## Sr3CrSbO7 (I4mm)
r²SCAN+U and HSE06 results
static relative permittivity: 15.8

## ScRh3Ge2 (P63/mmc)
r2SCAN meta-GGA results
R(450 nm): 43 %
R(550 nm): 45 %
R(633 nm): 48 %
R(650 nm): 49 %

## Cr<sub>4</sub>ZnCuS<sub>8</sub> (F-43m)
r2SCAN meta-GGA results
vibrational Helmholtz free energy at 50 K: 44 meV/atom
vibrational Helmholtz free energy at 100 K: 42 meV/atom
vibrational Helmholtz free energy at 200 K: 30 meV/atom
vibrational Helmholtz free energy at 298 K: 9 meV/atom
vibrational Helmholtz free energy at 600 K: -98 meV/atom
vibrational Helmholtz free energy at 1000 K: -298 meV/atom

## Pt<sub>5</sub>TiSc<sub>4</sub> (P4/mmm)
r2SCAN meta-GGA results
single-crystal elastic constant C11: 187 GPa
single-crystal elastic constant C12: 140 GPa
single-crystal elastic constant C13: 136 GPa
single-crystal elastic constant C33: 189 GPa
single-crystal elastic constant C44: 52.6 GPa
single-crystal elastic constant C66: 53.4 GPa

## NaAgF2 (P63/mmc), neutral Na-on-Ag antisite, 32-atom cell
HSE06 hybrid DFT results
calculated maximum bandgap in the neighbourhood of the Fermi energy: 3.449 eV
calculated energy separation between the highest filled and lowest empty states: 3.449 eV

## Rh<sub>3</sub>TiGe<sub>2</sub> (P6<sub>3</sub>/mmc)
r2SCAN meta-GGA results
real part of the relative permittivity at 633 nm: 17
ε<sub>2</sub> at 633 nm: 27

## In3GaS3Se3 (R3), -3% biaxial strain in the (0001) plane, other dimensions held
HSE12 results
calculated E<sub>g</sub> (direct): 1.063 eV
ΔE vs. the undeformed cell: 27.95 meV/atom
average in-plane stress (σ<sub>xx</sub> + σ<sub>yy</sub>)/2 (tensile > 0): -7.034 GPa

## C<sub>10</sub>H<sub>15</sub>AuClOP (P-1)
HSE06 hybrid DFT results
calculated band gap E<sub>g</sub>: 4.62 eV

## Be<sub>2</sub>Ge<sub>2</sub>AsP<sub>3</sub> (C2), vanadium replacing germanium, optimal growth conditions for forming the defect
r²SCAN with HSE06 band edges results
energy of defect formation with the Fermi level at the gap centre: 1.53 eV

## SnCoSe<sub>3</sub> (P2<sub>1</sub>/m)
r²SCAN+rVV10 results
Fermi-level DOS projected onto Co 3d orbitals (per eV per Co atom): 0.44
Fermi-level DOS projected onto Sn 5s orbitals (per eV per Sn atom): 0.21
Fermi-level DOS projected onto Sn 5p orbitals (per eV per Sn atom): 0.18
Fermi-level DOS projected onto Se 4p orbitals (per eV per Se atom): 0.22

## TaAlSi (Cmcm), (131) surface
r2SCAN meta-GGA results
surface energy: 1.71 J/m2

## ZnAlPSe (R3m), Zn vacancy
r²SCAN with HSE06 band edges results
remark: further charges may be stable
zero-phonon line for electron capture in charge state -1: 1.41 eV
lattice reorganization energy λ (e⁻ capture, initial q = -1): 0.47 eV
mean phonon energy ħω for electron capture at q = -1: 34 meV
Huang–Rhys factor (lower bound) for electron capture in the -1 charge state: 13.8
classical ΔE<sub>b</sub> for nonradiative electron capture at charge -1: 0.48 eV
luminescence peak if a centre of charge -1 captures an electron radiatively: 0.94 eV

## R-3m KDyS2(10-14) on F-43m CdS(110)
r²SCAN+rVV10 results
work of separation: 0.710 J/m2
minimum interfacial distance: 2.61 Å
interfacial dipole shift: -1.61 eV

## MoV<sub>2</sub>TiO<sub>6</sub> (R3)
r²SCAN+U results
Ti-site V<sub>zz</sub>: 0.46 ×10²¹ V/m²
η of the EFG at Ti: 0.00
abs(C<sub>Q</sub>) for Ti: 2.75 MHz
highest Ti NQR frequency: 0.589 MHz
Mo-site V<sub>zz</sub>: -0.67 ×10²¹ V/m²
η of the EFG at Mo: 0.00

## NiF<sub>3</sub> (R-3)
r²SCAN+U results
μ_0M_s: 0.27 T

## BeZn<sub>3</sub>S<sub>4</sub> (I-42m), holes in the valence band
HSE06 with spin–orbit coupling results
maximum power factor divided by relaxation time at 300 K: 17 ×10¹⁰ W/(m K² s)
maximum power factor divided by relaxation time at 600 K: 49 ×10¹⁰ W/(m K² s)
maximum power factor divided by relaxation time at 900 K: 86 ×10¹⁰ W/(m K² s)

## TaTiSr<sub>2</sub>O<sub>6</sub> (I4/m)
r²SCAN+D3 results
enthalpy of formation: -3.39 eV/atom

## ScSbTe<sub>3</sub> (Pnma), point defect Sc<sub>i</sub>
r²SCAN+rVV10 with HSE06 band edges results
unpaired-electron count n<sub>unp</sub> at a net charge of +3: 0.00
unpaired-electron count n<sub>unp</sub> at a net charge of +2: 1
unpaired-electron count n<sub>unp</sub> at a net charge of 0: 1

## CoIr<sub>2</sub>Ti<sub>4</sub>(0001) slab (R-3m), 13.8 Å thick film
HSE06 hybrid DFT results
E<sub>vac</sub> − E<sub>F</sub>: 3.13 eV

## OsBaRb<sub>2</sub>O<sub>4</sub> (I-4)
r2SCAN meta-GGA results
abs(C<sub>Q</sub>) for O: 0.908 MHz
highest O NQR frequency: 0.269 MHz

## InClBr<sub>2</sub> (P1), 2D sheet, layer number N = 1
r²SCAN+rVV10 results
cleavage energy: 0.18 J/m2

## double perovskite NbInBa<sub>2</sub>O<sub>6</sub>
r2SCAN meta-GGA results
remark: without LO-TO splitting
highest optical phonon frequency at Γ: 797 cm^-1

## CsCu3S2 (P-3m1)
r²SCAN+rVV10 results
rms vibrational amplitude of cesium along a single axis at T = 0 K: 0.050 Å
rms vibrational amplitude of copper along a single axis at T = 0 K: 0.055 Å
rms vibrational amplitude of sulfur along a single axis at T = 0 K: 0.057 Å

## CaB<sub>2</sub>S<sub>3</sub>O<sub>13</sub> (P2<sub>1</sub>/m)
r2SCAN meta-GGA results
modulus of rigidity: 32.1 GPa
elastic modulus: 77.4 GPa
ν: 0.21
D<sub>calc</sub>: 2.83 g/cm^3
modulus of hydrostatic compression: 38.8 GPa
universal anisotropy index A^U: 1.5